GdNdB2O6 (P21/m); a learned potential, quasi-harmonic to first order, at constant pressure, on a structure that the potential relaxed and DFT didn't; C_p at room temperature (MLIP) 168 J/(mol K)
TaAs (I41md); PBEsol, quasi-harmonic to first order, at constant pressure; C_p at room temperature (PBEsol) 47.0 J/(mol K)
SnOS (P213); PET-OMAD-S (machine-learned potential); lowest zone-centre optic mode frequency (negative when imaginary) 106.3 1/cm; mean linear expansion coefficient α at room temperature 7.709 ppm/K; heat-capacity-weighted average of the mode Grüneisen parameters at room temperature 1.095; heat capacity C_p at room temperature 64.32 J/(mol K); entropy at 298.15 K 75.66 J/(mol K)
Rh3RuAs12 (R-3); PBEsol, quasi-harmonic to first order, at constant pressure, with the electrons' part, if any; C_p at room temperature (PBEsol) 374 J/(mol K)